## NaInSi2O6 [C2/c]
hybrid DFT (HSE06) results
unit cell volume (Z = 4): 468.8 Å³

## SnSb₁₂O₂₀ [I23, No. 197]
DFT (r2SCAN) results
conventional cell volume: 1005 Å³
number of atoms in the cell: 66

## B₂AlSb₃ [Imm2, No. 44]
DFT (PBE) results
conventional cell volume (12 atoms): 261.1 Å³
volume per atom: 21.75 Å³

## AlTl₂KF₆ [Fm3̄m, No. 225]
DFT (r2SCAN) results
cell volume: 647.6 Å³
number of atoms in the cell: 40

## KAsS₃ [Immm, No. 71]
DFT (PBEsol) results
cell volume (20 atoms): 528.4 Å³

## Fe₃OHCl₅ [Cm, No. 8]
r2SCAN+rVV10 results
volume of the conventional unit cell (20 atoms): 360.0 Å³

## RbCd₃C₄O₁₂ [R32, No. 155]
DFT (r2SCAN) results
volume of the conventional unit cell (hexagonal axes): 781.8 Å³
number of atoms in the cell: 60

## TaZrC₂ [R3̄m, No. 166]
DFT (PBEsol) results
volume of the conventional unit cell (hexagonal axes, 12 atoms): 140.8 Å³
volume per atom: 11.73 Å³

## CaPb9Co2 [P6/mmm]
PET-OMat-S (machine-learned potential) results
volume of the conventional unit cell (Z = 1): 352.3 Å³
volume per atom: 29.36 Å³

## GeSSe [P3m1, No. 156]
DFT-LDA results
unit cell volume: 60.06 Å³
number of formula units Z: 1

## ordered W₀.₅Mo₀.₅Se₀.₇₅Te₁.₂₅ [Cm, No. 8]
r2SCAN+rVV10 results
volume of the conventional unit cell: 572.5 Å³
number of atoms in the cell: 24
volume per atom: 23.85 Å³

## ZnLiNaS₂ [Amm2, No. 38]
DFT (r2SCAN) results
unit cell volume: 191.5 Å³
number of atoms in the cell: 10

## CoAlO3 [R3c]
r2SCAN0 results
unit-cell volume (hexagonal axes): 249.3 Å³
number of formula units Z: 6
volume per atom: 8.310 Å³

## GaFePdHf [F4̄3m, No. 216]
DFT (PBEsol) results
remark: not the ground state
cell volume (Z = 4): 234.4 Å³

## ScGdO₃ [Pnma, No. 62]
hybrid DFT (HSE06) results
unit-cell volume (Z = 4): 249.9 Å³

## Be₂Tl₃KF₈ [P3̄m1, No. 164]
DFT (r2SCAN) results
unit cell volume: 230.6 Å³
number of formula units Z: 1

## Mg₂Pt₄Y₃Ca [C2, No. 5]
GAM results
unit cell volume: 453.4 Å³
number of atoms in the cell: 20
volume per atom: 22.67 Å³

## HfTiSe2Te2 [P3m1]
rVV10 results
cell volume V (6 atoms): 161.8 Å³
volume per atom: 26.97 Å³

## Cr2B [Fddd]
PET-MAD-S 1.6 (machine-learned potential) results
unit cell volume: 442.5 Å³
number of formula units Z: 16
volume per atom: 9.220 Å³

## Cu₄IrTi [F4̄3m, No. 216]
HISS results
cell volume V: 299.8 Å³
number of atoms in the cell: 24
volume per atom: 12.49 Å³

## In₃AgBa₂ [Cm, No. 8]
DFT (r2SCAN) results
unit cell volume (12 atoms): 380.9 Å³
volume per atom: 31.74 Å³

## Mo₂W₂Si₇Ge [I4mm, No. 107]
optPBE-vdW results
unit cell volume: 337.4 Å³
number of formula units Z: 2

## Ti₈K₃O₁₇ [Cm, No. 8]
r2SCAN+U results
conventional cell volume (56 atoms): 723.0 Å³
volume per atom: 12.91 Å³

## In₅Mg₃Ni₄ [P4̄3m, No. 215]
hybrid DFT (HSE06) results
unit cell volume (12 atoms): 230.5 Å³